Computed values

[r2SCAN shifted to the HSE06 gap] Rb2PmPuO6 (#225): direct absorption onset at α = 10 μm⁻¹ = 3.25 eV, direct optical absorption coefficient α at λ = 589 nm = 0.00 per μm, ideal solar cell efficiency for a 0.5 μm thick absorber with direct absorption only = 2.6 %